DFT results

DFT (r2SCAN) run on FePdP6 (space group C2/m) finished: Fermi-level DOS projected onto Fe 3d orbitals (per eV per Fe atom) = 0.044, Fermi-level DOS projected onto Pd 4d orbitals (per eV per Pd atom) = 0.055, Fermi-level DOS projected onto P 3p orbitals (per eV per P atom) = 0.030
r2SCAN+rVV10 run on Rb3KPd2As2 (space group Pm, no. 6) finished: Fermi-level DOS projected onto Pd 4d orbitals (per eV per Pd atom) = 0.38, Fermi-level DOS projected onto As 4s orbitals (per eV per As atom) = 0.001, Fermi-level DOS projected onto As 4p orbitals (per eV per As atom) = 0.70
DFT (r2SCAN) run on La2ZnAs4 (space group I-4m2, no. 119) finished: Fermi-level DOS projected onto La 5d orbitals (per eV per La atom) = 0.16, Fermi-level DOS projected onto La 4f orbitals (per eV per La atom) = 0.066, Fermi-level DOS projected onto Zn 3d orbitals (per eV per Zn atom) = 0.022, Fermi-level DOS projected onto As 4s orbitals (per eV per As atom) = 0.016, Fermi-level DOS projected onto As 4p orbitals (per eV per As atom) = 0.39
DFT (r2SCAN) run on TaWCr2 (space group Fm-3m, no. 225) finished: Fermi-level DOS projected onto Ta 5d orbitals (per eV per Ta atom) = 0.18, Fermi-level DOS projected onto W 5d orbitals (per eV per W atom) = 0.23, Fermi-level DOS projected onto Cr 3d orbitals (per eV per Cr atom) = 0.77